## Sb4SeTe5 [#8]
GGA-PBE results
cell volume V: 669.2 Å³
number of formula units Z: 2